Calculated properties

r2SCAN gives Hf2NiSi3 (Fmmm) a states at the Fermi level per eV per atom of its element (Hf 5d) of 0.31, a states at the Fermi level per eV per atom of its element (Ni 3d) of 0.16 and a states at the Fermi level per eV per atom of its element (Si 3p) of 0.054. r2SCAN gives intermetallic Zn₂Ga₈Al (No. 12) a states at the Fermi level per eV per atom of its element (Zn 3d) of 0.013, a states at the Fermi level per eV per atom of its element (Ga 4s) of 0.082, a states at the Fermi level per eV per atom of its element (Ga 4p) of 0.28 and a states at the Fermi level per eV per atom of its element (Al 3p) of 0.18. r2SCAN predicts that intermetallic Rh₂HfAl (No. 225) has a states at the Fermi level per eV per atom of its element (Rh 4d) of 0.85, a states at the Fermi level per eV per atom of its element (Hf 5d) of 0.42 and a states at the Fermi level per eV per atom of its element (Al 3p) of 0.46. r2SCAN gives La3SnC (Pm-3m) a states at the Fermi level per eV per atom of its element (La 5d) of 0.62, a states at the Fermi level per eV per atom of its element (La 4f) of 0.074, a states at the Fermi level per eV per atom of its element (Sn 5s) of 0.005, a states at the Fermi level per eV per atom of its element (Sn 5p) of 0.091 and a states at the Fermi level per eV per atom of its element (C 2p) of 0.14. r2SCAN gives intermetallic CoNiGa₂ (No. 123) a states at the Fermi level per eV per atom of its element (Co 3d) of 0.39, a states at the Fermi level per eV per atom of its element (Ni 3d) of 0.26, a states at the Fermi level per eV per atom of its element (Ga 4s) of 0.025 and a states at the Fermi level per eV per atom of its element (Ga 4p) of 0.15. r2SCAN predicts that intermetallic Mg₄IrCu₂ (No. 166) has a states at the Fermi level per eV per atom of its element (Ir 5d) of 0.48 and a states at the Fermi level per eV per atom of its element (Cu 3d) of 0.047. r2SCAN gives ThGeSe (No. 139) a states at the Fermi level per eV per atom of its element (Th 6d) of 0.14, a states at the Fermi level per eV per atom of its element (Th 5f) of 0.11, a states at the Fermi level per eV per atom of its element (Ge 4s) of 0.029, a states at the Fermi level per eV per atom of its element (Ge 4p) of 0.17 and a states at the Fermi level per eV per atom of its element (Se 4p) of 0.025. r2SCAN predicts that Sc4Mg3Bi (C2/m) has a states at the Fermi level per eV per atom of its element (Sc 3d) of 1.17, a states at the Fermi level per eV per atom of its element (Bi 6s) of 0.009 and a states at the Fermi level per eV per atom of its element (Bi 6p) of 0.17. r2SCAN gives intermetallic Ti₁₁Rh₄Pd₉ (No. 65) a states at the Fermi level per eV per atom of its element (Ti 3d) of 0.92, a states at the Fermi level per eV per atom of its element (Rh 4d) of 0.19 and a states at the Fermi level per eV per atom of its element (Pd 4d) of 0.21. r2SCAN gives intermetallic La₂Pt₄AgZn₃ (No. 115) a states at the Fermi level per eV per atom of its element (La 5d) of 0.76, a states at the Fermi level per eV per atom of its element (La 4f) of 0.081, a states at the Fermi level per eV per atom of its element (Pt 5d) of 0.19, a states at the Fermi level per eV per atom of its element (Ag 4d) of 0.054 and a states at the Fermi level per eV per atom of its element (Zn 3d) of 0.011. r2SCAN gives intermetallic YRuSn (No. 129) a states at the Fermi level per eV per atom of its element (Y 4d) of 0.76, a states at the Fermi level per eV per atom of its element (Ru 4d) of 0.61, a states at the Fermi level per eV per atom of its element (Sn 5s) of 0.015 and a states at the Fermi level per eV per atom of its element (Sn 5p) of 0.39. r2SCAN predicts that Th3Al2C2 (I4/mmm) has a states at the Fermi level per eV per atom of its element (Th 6d) of 0.33, a states at the Fermi level per eV per atom of its element (Th 5f) of 0.13, a states at the Fermi level per eV per atom of its element (Al 3p) of 0.15 and a states at the Fermi level per eV per atom of its element (C 2p) of 0.10.